- Sc5InGa6 (Immm): DFT-r2SCAN Sc 3d partial density of states at the Fermi level per eV per Sc atom 0.60, In 5s partial density of states at the Fermi level per eV per In atom 0.12, In 5p partial density of states at the Fermi level per eV per In atom 0.14, Ga 4s partial density of states at the Fermi level per eV per Ga atom 0.035, Ga 4p partial density of states at the Fermi level per eV per Ga atom 0.23